HSE run on AlCMo2 in No. 194, constrained to the Ta2AlC lattice finished: softest optical mode frequency at q = 0 (negative if unstable) = 64.55 cm-1
GGA-PBEsol run on (100) CaNb2O6Sr surface in No. 121, film thickness 8.4 Å finished: electronic density of states near the Fermi level (within about 0.2 eV) = 0.412 states/eV per atom